First-principles data

When NbO<sub>2</sub>F (space group P4/mmm) is calculated with GGA-PBEsol, the unit-cell volume is 60.35 Å³, the number of formula units Z is 1 and the volume per atom is 15.09 Å³.
When MgV<sub>2</sub>O<sub>6</sub> (space group Amm2) is calculated with HISS, the volume of the conventional unit cell (18 atoms) is 264.4 Å³.
When Li<sub>2</sub>MgB<sub>2</sub> (space group R-3m) is calculated with r2SCAN+rVV10, the unit-cell volume (hexagonal axes) is 202.3 Å³ and the number of atoms in the cell is 15.
When AlWO<sub>4</sub> (space group C2/m) is calculated with r2SCAN+U, the unit cell volume is 237.8 Å³ and the number of atoms in the cell is 24.
We ran WC on Cd2Hg3Te5 (space group I-4m2) and found that its volume of the conventional unit cell is 705.4 Å³ and its number of formula units Z is 2.
We ran GGA-PBE on NaCuInS<sub>3</sub> (space group Imm2) and found that its conventional cell volume (Z = 2) is 243.4 Å³.
When BiSb<sub>3</sub>S<sub>2</sub>Se<sub>2</sub>Te<sub>2</sub> (space group Cm) is calculated with r2SCAN+D3(BJ), the cell volume (20 atoms) is 571.4 Å³.
We ran GGA-PBEsol on TaTiC (space group P3m1) and found that its conventional cell volume is 39.39 Å³ and its number of atoms in the cell is 3.
When Pt2AgCu5 (space group P4/mmm) is calculated with r2SCAN+SOC, the unit cell volume is 105.4 Å³, the number of atoms in the cell is 8 and the volume per atom is 13.18 Å³.
When GeClBr (space group C2/m) is calculated with LDA, the conventional cell volume is 306.8 Å³ and the number of atoms in the cell is 12.
When TiSnPtS<sub>6</sub> (space group P3m1) is calculated with r2SCAN+rVV10, the unit cell volume is 184.7 Å³, the number of formula units Z is 1 and the volume per atom is 20.53 Å³.
We ran GGA-PBEsol on Hf4CO (space group I41md) and found that its conventional cell volume (24 atoms) is 370.7 Å³.
We ran LDA on W (space group Im-3m) and found that its cell volume is 30.81 Å³, its number of atoms in the cell is 2 and its volume per atom is 15.41 Å³.
We ran r²SCAN on YRu<sub>2</sub>Ge<sub>2</sub> (space group I4/mmm) and found that its cell volume V is 176.4 Å³ and its number of atoms in the cell is 10.
When Gd<sub>2</sub>O<sub>3</sub> (space group Pnma) is calculated with r²SCAN, the volume of the unit cell (20 atoms) is 270.6 Å³.
We ran LDA on CsMn<sub>2</sub>P<sub>2</sub> (space group I4/mmm) and found that its unit cell volume (Z = 2) is 198.4 Å³.
When Mg2Cu (space group Fddd) is calculated with r²SCAN, the cell volume V is 851.5 Å³ and the number of atoms in the cell is 48.
We ran MACE-MPA-0 (machine-learned potential) on Ga<sub>2</sub>PN (space group P4/mmm) and found that its conventional cell volume is 53.32 Å³ and its number of formula units Z is 1.
We ran GGA-PBEsol on Sb<sub>4</sub>S<sub>3</sub>Te<sub>3</sub> (space group C2/m) and found that its unit cell volume is 555.4 Å³ and its number of atoms in the cell is 20.
We ran LDA on L12 ScAl<sub>3</sub> (space group Pm-3m) and found that its conventional cell volume is 65.56 Å³, its number of atoms in the cell is 4 and its volume per atom is 16.39 Å³.
When CeCo3Al6 (space group Cmcm) is calculated with r²SCAN, the conventional cell volume is 612.4 Å³ and the number of atoms in the cell is 40.
We ran r²SCAN on Ti<sub>2</sub>Mn<sub>3</sub>Au (space group P6<sub>3</sub>/mmc) and found that its volume of the conventional unit cell is 163.1 Å³ and its number of atoms in the cell is 12.
When Ta<sub>2</sub>PtSe<sub>4</sub>S<sub>2</sub> (space group C2/m) is calculated with r2SCAN+rVV10, the cell volume (Z = 2) is 382.0 Å³.
We ran r2SCANh on Lu<sub>7</sub>InTa<sub>8</sub>O<sub>32</sub> (space group C2) and found that its unit cell volume (Z = 2) is 1168 Å³.
We ran r²SCAN on LaAu<sub>2</sub>Ga<sub>2</sub> (space group I4/mmm) and found that its volume of the conventional unit cell (10 atoms) is 211.0 Å³.
When InBr (space group Cmcm) is calculated with HSEsol, the unit cell volume (8 atoms) is 247.8 Å³.
We ran r2SCANh on CdGa12P12S (space group R3) and found that its unit cell volume (hexagonal axes) is 1601 Å³, its number of formula units Z is 3 and its volume per atom is 20.52 Å³.
When Zn23BeS23 (space group P1) is calculated with LDA, the volume of the conventional unit cell (Z = 1) is 870.4 Å³.
When Li<sub>2</sub>ZrF<sub>6</sub> (space group C2/c) is calculated with r²SCAN, the unit cell volume is 365.4 Å³, the number of formula units Z is 4 and the volume per atom is 10.15 Å³.
When BaCaSb (space group P4/nmm) is calculated with vdW-DF3-opt1, the cell volume is 213.4 Å³, the number of atoms in the cell is 6 and the volume per atom is 35.56 Å³.
We ran r2SCAN+rVV10 on rock-salt SrTe (space group Fm-3m) and found that its unit cell volume is 296.2 Å³ and its number of formula units Z is 4.
We ran rVV10 on Th<sub>3</sub>Te<sub>3</sub>H<sub>3</sub>IBr<sub>2</sub> (space group Cm) and found that its unit cell volume is 662.8 Å³ and its number of atoms in the cell is 24.